DFT results

compound & symmetry & theory & remark & intrinsic Seebeck coefficient along the c axis at room temperature [μV K⁻¹] & intrinsic Seebeck coefficient along the c axis at 600 K [μV K⁻¹] & intrinsic Seebeck coefficient along the c axis at 900 K [μV K⁻¹] \\
\hline
orthorhombic Ca$_3$PbH$_2$ & No. 63 & r2SCAN + spin-orbit coupling & The undoped crystal's own electrons and holes change the coefficient by 10 μV/K or more up to 10¹⁸ per cm³ at 300 K, up to 10¹⁹ at 600 K and up to 10²⁰ at 900 K, and the second set's often at heavier doping and lower temperature too. Those values, of which some even have their sign reversed, hang on the gap, and on giving electrons and holes the same relaxation time. r2SCAN usually makes a gap too narrow. HSE06 gives these bands a gap of 0.26 eV & -281 & -210 & -183 \\